formula & space group & case & functional & result \\
\hline
Ca$_2$Pt$_2$Al & C2/c & interstitial Ca diffusion, path: the easiest & r²SCAN on a learned potential's paths & migration barrier 0.12 eV \\
Hg$_6$BeS$_2$Se$_5$ & R3m & - & GGA-PBEsol & lowest optical phonon at the zone centre (negative if imaginary) 14.41 cm⁻¹ \\
TaRhB3 & Cmcm & - & r²SCAN & absorption of a small sphere in water (400 to 700 nm) 12 μm²/μm³; absorption of a small sphere in water (700 to 1350 nm) 4.5 μm²/μm³ \\
Ca$_2$LaBiO$_6$ & R$\bar{3}$ & - & r²SCAN & strongest infrared line 340 cm-1; strongest infrared line's intensity 2757 km/mol; total infrared intensity 8062 km/mol; highest polar longitudinal frequency 620 cm-1 \\
Ag2ZnSiS2TeSe & Cm & - & MACE-MPA-0 (machine-learned potential) & transverse speed of sound in a polycrystal 1.723 km/s; elastic Debye temperature 198.9 K \\
BaLa$_2$ZnO$_5$ & I4/mcm & temperature: 300 & GGA-PBEsol & lattice thermal conductivity in its best direction at 300 K by the Boltzmann equation in PBEsol 2.43 W/(m K); mean lattice thermal conductivity with one isotope of each element at 300 K by the Boltzmann equation in PBEsol 2.26 W/(m K); share of the heat-carrying phonons' scattering that is by four-phonon collisions at 300 K by the Boltzmann equation in PBEsol 12.4 %; free path beyond which half of the heat is carried at 300 K by the Boltzmann equation in PBEsol 13.2 nm; lattice thermal conductivity along a at 300 K by the Boltzmann equation in PBEsol 2.17 W/(m K); lattice thermal conductivity along b at 300 K by the Boltzmann equation in PBEsol 2.17 W/(m K) \\
MgGa$_2$Te$_4$ & R$\bar{3}$m & - & r²SCAN+rVV10 & band centre from the valence band top (filled shells, Te 5p) -2.61 eV \\
ZrScGa4 & P6/mmm & - & PET-OMAD-S (machine-learned potential) & elastic constant C44 73.51 GPa; Poisson's ratio (Hill average) 0.272; longitudinal speed of sound in a polycrystal 4.917 km/s; transverse speed of sound in a polycrystal 2.754 km/s; elastic Debye temperature 355.1 K \\
ZrGa$_2$Al & I$\bar{4}$m2 & - & r²SCAN & permittivity at 633 nm (ε1) 13; permittivity at 633 nm (ε2) 17 \\
TlSr$_2$PuBr$_8$ & P2/m & - & r²SCAN+rVV10 & electron effective mass 38.00 electron masses \\
BaRh$_2$Ga$_3$ & Cmcm & - & r²SCAN & unscreened plasma energy of free electrons 3.34 eV; lowest plasmon 12.18 eV; plasmonic quality −ε1/ε2 at 633 nm 0.37; sunlight absorbed by an opaque piece 42 %; daylight through a 10 nm film 33 %; width of hyperbolic range 0.00 eV \\
Pd$_3$CuSn$_2$ & P4/mmm & - & HSE12s & density of states within about 0.2 eV of the Fermi level 0.352 states/eV per atom \\
Al4Te2SeS & R3m & - & rVV10 & lowest optical phonon at the zone centre (negative if imaginary) 21.91 cm⁻¹ \\
Nb4Pt & C2/m & (100) surface, 13.2 Å film & TASK & work function 3.04 eV \\
DyRhSn & P-62m & - & r²SCAN & wavelength (dip in reflectance) 700 nm; reflectance (dip in reflectance) 44 % \\
K$_2$LiScBr$_6$ & I4/m & - & r²SCAN & mean electronic relative permittivity 3.241; long-wavelength refractive index (mean over directions) 1.800; birefringence (extraordinary less ordinary index) -0.006 \\
Y4MgPd5 & P4/mmm & - & r²SCAN & field gradient Vzz (Mg) 0.61 ×10²¹ V/m²; field gradient's asymmetry (Mg) 0.00; quadrupole coupling size (Mg) 2.95 MHz; highest NQR line (Mg) 0.886 MHz \\
K$_2$CuP$_2$O$_7$ & P$\bar{4}$2$_1$m & - & r²SCAN+U & Neel temperature 12 K; mean field temperature 30 K; Curie Weiss temperature -30 K; magnon bandwidth 15 meV; fastest magnon speed 9.4 km/s \\
Ga2AlB2P5 & Cm & on the lattice of Ga2AlB2As5 & GGA-PBEsol & lowest optical phonon at the zone centre (negative if imaginary) 97.81 cm⁻¹ \\
MnTe (manganese(II) telluride) & F$\bar{4}$3m & at 300 K & r²SCAN+rVV10 & median free path (heat carriers) 250 nm; median speed (heat carriers) 1.7 km/s; median lifetime (heat carriers) 130 ps \\
Sr2NiTaO6 & I4/m & - & r²SCAN+U & shear modulus 78.8 GPa; Young's modulus 203 GPa; Poisson ratio 0.29; density 7.03 g/cm³; hydrostatic bulk modulus 158 GPa; universal anisotropy index 0.23 \\
Sc$_2$BO & P$\bar{3}$m1 & - & r²SCAN & magnetic moment 0.00 μB per atom \\
NaCuMnSe$_2$S & Cmcm & - & r²SCAN & resistivity times mean free path along worst axis 67.2 ×10⁻¹⁶ Ω m²; spin polarisation of current 73 % \\
MoCrIr$_2$ & Pmm2 & - & r²SCAN & plasma frequency 4.69 eV; rms Fermi velocity 4.60 ×10⁵ m/s; resistivity times mean free path 11.1 ×10⁻¹⁶ Ω m²; lowest plasma frequency 3.15 eV; highest plasma frequency 5.37 eV; resistivity times mean free path along best axis 8.21 ×10⁻¹⁶ Ω m² \\